## NbWC$_2$ [Pmm2, No. 25]
LAK results
cell volume V (4 atoms): 44.90 Å³
volume per atom: 11.23 Å³

## CsIn(OH)$_4$ [C2, No. 5]
DFT (r2SCAN) results
cell volume V (Z = 2): 242.6 Å³

## Y$_6$Rh$_5$Ga [Immm, No. 71]
DFT (r2SCAN) results
cell volume V (24 atoms): 490.3 Å³
volume per atom: 20.43 Å³

## TlScF$_6$ [R-3, No. 148]
DFT (r2SCAN) results
remark: doubtful: two programs disagree under PBEsol
cell volume V (hexagonal axes): 367.3 Å³
number of atoms in the cell: 24
volume per atom: 15.30 Å³

## CO$_2$ [Pbcn, No. 60]
HSE06+D3 results
remark: doubtful: two programs disagree under rVV10
cell volume V: 187.1 Å³
number of atoms in the cell: 12

## BaSc$_2$HfO$_6$ [R3, No. 146]
r²SCAN+D3(BJ) results
cell volume V (hexagonal axes, 30 atoms): 396.8 Å³

## TiPt2S5Se [Cm]
rev-vdW-DF2 results
cell volume V: 345.0 Å³
number of formula units Z: 2

## Mg$_2$Cd$_2$S$_3$Te [R3m, No. 160]
PET-OMat-S (machine-learned potential) results
cell volume V (hexagonal axes): 653.0 Å³
number of formula units Z: 3